Computed values

| compound | space group | method | result |
|---|---|---|---|
| Rb2Ge2Si2O7 | P-31m | r2SCAN+rVV10 | conventional cell volume 606.5 Å³; number of formula units Z 3 |
| orthorhombic Ta₃Ir₁₂As₂ | C222, orthorhombic | r2SCAN meta-GGA | conventional cell volume (Z = 4) 1032 Å³ |
| triclinic Zn₂As₂O₇ | P-1, triclinic | GGA-PBEsol | conventional cell volume (22 atoms) 264.1 Å³ |
| cubic ordered Ba₀.₈₇₅Sr₀.₁₂₅ | Fm-3m, cubic | r2SCAN meta-GGA | conventional cell volume 2108 Å³; number of atoms in the cell 32 |
| tetragonal HfRuNiSi₂ | I-4m2, tetragonal | r2SCAN meta-GGA | conventional cell volume 142.6 Å³; number of atoms in the cell 10 |
| tetragonal YPdPt₂ | P4/mmm, tetragonal | r2SCAN meta-GGA | conventional cell volume 68.76 Å³; number of atoms in the cell 4 |
| rutile SnO₂ | P4₂/mnm, tetragonal | HSE06+D3 | conventional cell volume (6 atoms) 70.86 Å³ |
| SrAuSi3 | I4mm | vdW-DF3-opt2 | conventional cell volume 194.0 Å³; number of atoms in the cell 10; volume per atom 19.40 Å³ |
| cubic WAg | Pm-3m, cubic | GGA-PBEsol | conventional cell volume 32.01 Å³; number of formula units Z 1 |
| orthorhombic CuZn₂Al | Pmm2, orthorhombic | DFT-LDA | conventional cell volume 52.35 Å³; number of atoms in the cell 4; volume per atom 13.09 Å³ |
| Li2Fe3Ni9AlP6 | P-6 | r2SCAN meta-GGA | conventional cell volume 248.0 Å³; number of formula units Z 1 |
| tetragonal Sr₂SnNbO₆ | P4/mmm, tetragonal | GGA-PBEsol | conventional cell volume (Z = 1) 134.0 Å³ |